Computed values

According to r2SCAN with HSE06 band edges, the Ti3Pd5/germanium(111) interface (remark: this method failed its lab check) has an electron injection barrier of 0.48 eV and a hole injection barrier of 0.17 eV.
At the r2SCAN with HSE06 band edges level, the ScIr/gallium arsenide (001) interface (remark: this method failed its lab check) shows an electron injection barrier of 0.49 eV and a hole injection barrier of 0.74 eV.
According to r2SCAN+rVV10 with HSE06 band edges, platinum diselenide monolayer in contact with palladium(111) (remark: this method failed a lab check: a barrier's change between two contacts, against spectra) has an electron injection barrier of 1.16 eV and a hole injection barrier of 0.578 eV.
At the r2SCAN+rVV10 with HSE06 band edges level, the magnesium oxide (110) (rock salt type)/lead(111) interface shows an electron injection barrier of 2.99 eV.
According to r2SCAN with HSE06 band edges, the sodium/4H-SiC(000-1) interface (remark: this method failed its lab check) has an electron injection barrier of 2.81 eV and a hole injection barrier of 0.33 eV.
At the r2SCAN+rVV10 with HSE06 band edges level, the carbon(001) (diamond structure)/nickel(001) interface shows an electron injection barrier of 4.28 eV. When Ni on C (diamond) is measured, the Schottky barrier for electrons is 4.3 eV (film, (111) face, approximate; P-doped homoepitaxial, oxygen-terminated surface, Fermi level pinned, C-V).
According to r2SCAN+rVV10 with HSE06 band edges, hexagonal SrAg5(10-10)/hexagonal molybdenum disulfide (0001), coincidence cell 2 (remark: this method failed a lab check: a barrier's change between two metals on one substrate) has an electron injection barrier of 0.445 eV and a hole injection barrier of 1.00 eV.
At the r2SCAN with HSE06 band edges level, NbB2 on AlN(000-1) (remark: this method failed its lab check) shows an electron injection barrier of 2.82 eV and a hole injection barrier of 2.79 eV.
At the r2SCAN with HSE06 band edges level, the ZrNi/N-terminated diamond(110) interface (remark: this method failed its lab check) shows an electron injection barrier of 2.56 eV and a hole injection barrier of 2.74 eV.
At the r2SCAN+rVV10 with HSE06 band edges level, Pm-3m ScRh3(111) on R-3c Al2O3(0001) (remark: this method failed a lab check: a barrier's change between two metals on one substrate) shows an electron injection barrier of 4.38 eV and a hole injection barrier of 3.82 eV.
According to r2SCAN+rVV10 with HSE06 band edges, trigonal silver subfluoride (01-11)/cubic sodium hydride (100) (remark: this method failed a lab check: a barrier's change between two metals on one substrate) has an electron injection barrier of 2.84 eV and a hole injection barrier of 2.05 eV.
At the r2SCAN+rVV10 with HSE06 band edges level, TiN(001) on ZrSiO4(100) (zircon structure) shows an electron injection barrier of 1.18 eV.